Simulation summary

According to r2SCAN meta-GGA, V4NiRh4 (I4/mmm, tetragonal) has a 3d-projected electron count per V site in the occupied bands of 3.8, a vanadium 3d band centre (filled states only, Fermi level at zero) of -2.13 eV, a 3d-projected electron count per Ni site in the occupied bands of 8.8, a nickel 3d band centre (filled states only, Fermi level at zero) of -2.20 eV, a 4d-projected electron count per Rh site in the occupied bands of 8.2 and a rhodium 4d band centre (filled states only, Fermi level at zero) of -3.49 eV.

According to r2SCAN meta-GGA, MnFe3 (I4/mmm, tetragonal) has a 3d-projected electron count per Mn site in the occupied bands of 5.7, a manganese 3d band centre (filled states only, Fermi level at zero) of -2.94 eV, a 3d-projected electron count per Fe site in the occupied bands of 6.8 and an iron 3d band centre (filled states only, Fermi level at zero) of -2.63 eV.